Calculated properties

* Zn3TeS2 in Cc: r²SCANh computed direct gap E_g^dir 2.65 eV, computed fundamental gap including spin–orbit effects 2.55 eV, D_calc 4.82 g/cc, energy above the convex hull of competing phases 42 meV per atom
* I4/mmm Bi2O2Se(103) on P-4m2 InGaP2(100) [zincblende (110)]: r²SCAN+rVV10 with HSE06 band edges valence band step from InGaP2 to Bi2O2Se -0.66 eV
* monoclinic ScZn4Al in C2/m: r2SCAN interband part of Im ε(ω) at a photon energy of 3 eV 19, interband part of Im ε(ω) at a photon energy of 5 eV 7.4
* monoclinic KPtGa2(100) surface in P2_1/c: r²SCAN+rVV10 WF 2.64 eV
* tetragonal BaAg2PtAu in I4mm, on the lattice of BaMg2PtAu: HSE06 computed energy gap 0.00 eV
* non-crystalline Ga0.79Ge0.21O1.6: r²SCAN with HSE06's shift (remark: a learned potential made the glass) real part of the refractive index at 633 nm 1.850
* MgB2 on AlGaN2(0001): r²SCAN with HSE06 band edges (remark: this method failed its lab check) φ_Bn 1.37 eV, φ_Bp 2.82 eV
* monoclinic NiRu2Ir6 in C2/m: r2SCAN V_zz(Ni) 1.43 ×10²¹ V/m², electric field gradient asymmetry η at the nickel nucleus 0.17, magnitude of the Ni quadrupole coupling constant 5.61 MHz, highest nuclear quadrupole resonance frequency of nickel 2.82 MHz, V_zz(Ru) -1.92 ×10²¹ V/m², electric field gradient asymmetry η at the ruthenium nucleus 0.02
* Sn6SiO8 in P63mc, (11-20) surface, ending in 2 Sn over O: r2SCAN surface energy per unit area 0.23 J m-2
* zircon-type HfSiO4: G0W0@r²SCAN computed difference between the direct and fundamental G0W0 band gaps without excitonic effects 0.37 eV
* cubic Pd3S4 in Fd-3m, Se_S, 1 in 32: AM05 (remark: doubtful: it includes the strain energy of another functional's geometry) substitution energy E_sub 0.24 eV
* tetragonal La2Ag3AuSn4 in P-4m2: r2SCAN computed fundamental gap including spin–orbit effects 0.00 eV
* orthorhombic ordered Hg0.5Zn0.5Se in Pmc2_1: PBEsol isotropic shear modulus μ (Hill approximation) 19.50 GPa, VRH-averaged elastic modulus E 52.49 GPa, Poisson's ratio (Voigt–Reuss–Hill average) 0.346, speed of sound (longitudinal, polycrystalline) 3.455 km s⁻¹, polycrystalline shear wave velocity 1.677 km s⁻¹, Debye temperature derived from elastic moduli 190.9 K
* Mg6Cu16Si7-type Hf6Ni16Ge7: r2SCAN mean atoms-in-molecules (AIM) basin volume for Hf 14.2 Å³, mean atoms-in-molecules (AIM) basin volume for Ni 12.5 Å³, mean atoms-in-molecules (AIM) basin volume for Ge 13.7 Å³
* trigonal Ti8Ga4CN3 in P-3m1: r2SCAN heat of formation -1.21 eV atom⁻¹
* orthorhombic YNiB2 in Amm2: PBEsol D_calc 5.282 g/cc, mean distance to the closest neighbouring atom 1.961 Å, a-axis length 3.774 Å, unit-cell edge length b 4.786 Å, c 5.891 Å, Y-site bond length averaged over the 14 nearest neighbours 2.867 Å
* tetragonal YAg6Si2 in P4/mmm: r2SCAN mean Bader charge on yttrium atoms 1.74 e, mean Bader charge on silver atoms -0.15 e, mean Bader charge on silicon atoms -0.42 e
* triclinic Cu3NiF6 in P-1: r²SCAN+U ⟨ω_ph⟩ 238 cm⁻¹, T_D derived from the average phonon frequency 457 K, largest phonon DOS gap 7 cm⁻¹, phonon zero-point energy E_ZP 44.3 meV per atom, c_v at 298 K 0.599 kJ/(kg K)
* rhombohedral Y8GeP3Se4 in R-3m: r2SCAN orbital-resolved DOS at E_F for Y 4d (eV⁻¹ per Y atom) 0.51, orbital-resolved DOS at E_F for Ge 4s (eV⁻¹ per Ge atom) 0.002, orbital-resolved DOS at E_F for Ge 4p (eV⁻¹ per Ge atom) 0.11, orbital-resolved DOS at E_F for P 3p (eV⁻¹ per P atom) 0.064, orbital-resolved DOS at E_F for Se 4p (eV⁻¹ per Se atom) 0.071
* La2AuAl7 in P-4m2: r2SCAN lightness (L*) 83, CIELAB red-green coordinate a* 0.00, b* (CIELAB color) 4, CIELAB chroma 4
* BaAg2Zn in R-3m: r2SCAN interband part of Im ε(ω) at a photon energy of 3 eV 4.0, interband part of Im ε(ω) at a photon energy of 5 eV 3.6
* Sr3AlAs3 in Cmce, As on Al's site: HSE06 (-1/-2) double acceptor level above the valence band 1.34 eV, (-1/-2) double acceptor level below the conduction band 0.25 eV
* MnFe2PdNi2 in P4mm: PBEsol lowest optical phonon frequency at Γ (imaginary shown as negative) 95.29 cm⁻¹
* orthorhombic HfTiNb3 in Cmcm: r2SCAN magnitude of the Ti quadrupole coupling constant 2.61 MHz, highest nuclear quadrupole resonance frequency of titanium 0.560 MHz
* tetragonal URh2Ge2(101) surface in I4/mmm, Rh-terminated, with Ge beneath: r2SCAN WF 4.70 eV
* MnCrO4 in Cmcm: r²SCAN+U root-mean-square displacement of oxygen atoms along a at 298 K 0.100 Å, root-mean-square displacement of oxygen atoms along b at 298 K 0.103 Å, root mean square atomic displacement (O, ∥ c, 298 K) 0.101 Å
* P212121 BeO2H2(001) on Fm-3m PbTe(100): r²SCAN+rVV10 work of interfacial separation 0.421 J m-2, minimum distance across the interface d_min 2.76 Å, interface dipole potential step ΔV -0.863 eV
* orthorhombic Y3Ni2Sn3 in Cmcm: r2SCAN mean Bader charge on yttrium atoms 1.62 e, mean Bader charge on nickel atoms -0.92 e, mean Bader charge on tin atoms -1.00 e
* monoclinic Fe4O7 in C2/c: r²SCAN+U maximum local magnetic moment 3.81 Bohr magnetons, magnetization 0.00 T, FM stabilisation energy against the most favourable competing order -153 meV per magnetic atom
* CaScS2 in R-3m: r2SCAN elastic modulus c11 152 GPa, elastic modulus c12 38.3 GPa, elastic modulus c13 52.5 GPa, elastic modulus c33 144 GPa, elastic modulus c44 70.9 GPa, elastic modulus c14 20.1 GPa
* monoclinic MnF3 in C2/c: r²SCAN+U heat of formation -2.77 eV atom⁻¹ [experiment: formation enthalpy = -2.775 eV/atom (298.15 K)]
* orthorhombic LiDyO2 in Pnma: r2SCAN Froehlich coupling parameter of the electron polaron 2.96, electron-polaron binding energy E_b 216 meV, mean polar LO phonon energy 70 meV